First-principles data

Q: What does r2SCAN shifted to the HSE06 gap + spin-orbit coupling give for PaLiN2 in I4_1/amd?
A: The long-wavelength refractive index is 2.58, the clamped-ion dielectric permittivity ε(∞) is 6.68, the n at 589 nm is 2.76, the long-wavelength refractive-index anisotropy is 0.045, the birefringence value (Δn) at λ = 589 nm is 0.092 and the direct absorption onset at α = 1 μm⁻¹ is 2.61 eV.

Q: What does HSE12s give for Cu2La4O in I4/mmm?
A: The mean atomic volume is 26 A^3/atom.

Q: What does r2SCAN meta-GGA give for the (100) surface of Zr2Hf2O in P4/mmm?
A: The r2SCAN molecular adsorption energy of N2 is -3.91 eV.

Task: estimate the r2SCAN meta-GGA result for AlAuV2 in P4/mmm.
Answer: V 3d orbital occupancy per atom 4.0, occupied V 3d band center relative to the Fermi level -1.46 eV, Au 5d orbital occupancy per atom 9.5, occupied Au 5d band center relative to the Fermi level -5.71 eV, Al 3p orbital occupancy per atom 2.6 and occupied Al 3p band center relative to the Fermi level -3.49 eV

Q: What does r2SCAN meta-GGA give for Ag2CuZr in Pmm2?
A: The average volume of zirconium atoms by Bader partitioning is 15.9 Å³, the average volume of copper atoms by Bader partitioning is 15.4 Å³ and the average volume of silver atoms by Bader partitioning is 18.8 Å³.

Q: What does r2SCAN meta-GGA give for SiSn in Pnnm?
A: The mean atomic volume is 27 A^3/atom.

Task: estimate the r2SCAN+rVV10 result for InCd2TlCl8 in C2/m.
Answer: average volume of thallium atoms by Bader partitioning 33.4 Å³, average volume of cadmium atoms by Bader partitioning 18.3 Å³, average volume of indium atoms by Bader partitioning 13.6 Å³ and average volume of chlorine atoms by Bader partitioning 30.3 Å³

Task: estimate the r2SCAN+rVV10 result for Fm-3m Cs2TeBr6(100) on Fd-3m MgSc2S4(100).
Answer: ideal work of separation 0.79 J/m2, minimum interfacial distance 2.53 Å and dipole potential step across the interface -2.23 eV

Task: estimate the HSE06 + spin-orbit coupling result for valence-band holes in Mg6SiO8 in Fm-3m.
Answer: Seebeck coefficient (1e+18 cm⁻³ doping, 300 K) 802 μV K⁻¹, Seebeck coefficient (1e+19 cm⁻³ doping, 300 K) 603 μV K⁻¹, Seebeck coefficient (1e+20 cm⁻³ doping, 300 K) 405 μV K⁻¹ and Seebeck coefficient (1e+21 cm⁻³ doping, 300 K) 210 μV K⁻¹

Q: What does r2SCAN meta-GGA give for PaRuIn in C2/m?
A: The In 5s orbital occupancy per atom is 1.0, the occupied In 5s band center relative to the Fermi level is -6.17 eV, the In 5p orbital occupancy per atom is 2.0 and the occupied In 5p band center relative to the Fermi level is -2.69 eV.

Task: estimate the r2SCAN meta-GGA result for Pb2BaF6 in Immm (external pressure of 7.5 GPa) (remark: without LO-TO splitting).
Answer: top zone-centre optical mode 352 1/cm

Task: estimate the r2SCAN meta-GGA result for Cu4Mn in I4/m.
Answer: saturation magnetization 0.78 T and DOS spin polarization at E_F -6 %

Q: What does r2SCAN meta-GGA give for SnY2CaO6 in R3?
A: The distance to the convex hull is 58 meV per atom, the cohesive energy (E_coh) is 6.20 eV/atom, the density is 5.17 g/cc and the ΔE_f with SOC is -3.131 eV/atom.

Q: What does r2SCAN meta-GGA give for CaCu(SeO3)2 in C2/c (at 300 K)?
A: The phonon thermal conductivity (κ_ph) is 3.4 W m⁻¹ K⁻¹, the k_L (no isotope scattering) is 3.4 W m⁻¹ K⁻¹, the κ_ph with boundary scattering for 100 nm grains is 2.7 W m⁻¹ K⁻¹, the thermal diffusivity due to phonons is 1.5 mm²/s, the C_V per unit volume is 2.25 MJ/(m³ K) and the heat-capacity-weighted anharmonic linewidth-to-frequency ratio in percent is 2.4.

Task: estimate the r2SCAN meta-GGA result for La2Au5Al5 in Pmmm.
Answer: unscreened plasma frequency 4.75 eV, square root of the mean-square Fermi velocity 7.21 ×10⁵ m/s, ρλ 16.6 ×10⁻¹⁶ Ω m², min. plasma freq. 4.60 eV, largest intraband plasma frequency 4.84 eV and best-axis ρλ 15.5 ×10⁻¹⁶ Ω m²

Task: estimate the r2SCAN meta-GGA result for Ag2ZrSc3 in P4/mmm.
Answer: V_zz(Zr) 3.12 ×10²¹ V/m², asymmetry parameter η of the Zr EFG tensor 0.00, absolute value of the nuclear quadrupole coupling constant of zirconium 13.3 MHz, highest-frequency Zr NQR line 3.98 MHz, V_zz(Ag) -2.01 ×10²¹ V/m² and asymmetry parameter η of the Ag EFG tensor 0.00

Q: What does r2SCAN+rVV10 give for C18H16Ge in C2/c?
A: The theoretical bandgap energy is 3.7 eV.

Task: estimate the r2SCAN + spin-orbit coupling result for CuSrSb in P6_3/mmc (remark: The undoped crystal's own electrons and holes change the coefficient by 10 μV/K or more up to 10¹⁹ per cm³ at 300 K, up to 10¹⁹ at 600 K and up to 10²⁰ at 900 K, and the second set's often at heavier doping and lower temperature too. Those values hang on the overlap, and on giving electrons and holes the same relaxation time. r2SCAN can close a real gap. HSE06 gives these bands a gap of 0.23 eV).
Answer: Seebeck coefficient α at 900 K without doping 16 μV K⁻¹

Task: estimate the r2SCAN meta-GGA result for Pd8MnGe2 in C2/m.
Answer: maximum spin moment within an atomic sphere 4.17 μB

Q: What does r2SCAN+rVV10 give for glassy Si0.65C0.06N0.07H0.22 (density 2.010 g/cm³) (remark: a learned potential made the glass; the alloy has partly unmixed)?
A: The P is -0.8 GPa.

Task: estimate the r2SCAN with HSE06 band edges result for the Ir3In/a-HfO2 interface (remark: a learned potential made the glass; doubtful).
Answer: hole injection barrier 3.55 eV

Task: estimate the r2SCAN meta-GGA result for Ni12Fe3Li in Im-3m.
Answer: negative of the reaction energy (−ΔE_r) with solid S 4.445 eV per S atom and first-stage gravimetric S uptake capacity 1.8 %

Q: What does r2SCAN meta-GGA give for Pt3Ac in P6_3/mmc?
A: The mean atomic volume is 20 A^3/atom.

Q: What does r2SCAN meta-GGA give for GaNa2CsF6 in R3?
A: The density-of-states mass of conduction electrons is 0.55 mₑ, the 300 K effective density of conduction-band states N_C is 1e+19 per cm³, the ΔE to next CB is 3.01 eV, the effective mass of a hole (m*_h) is 14 mₑ, the density of states effective mass of holes is 16 mₑ and the effective density of states in the valence band at 300 K is 1.6e+21 per cm³.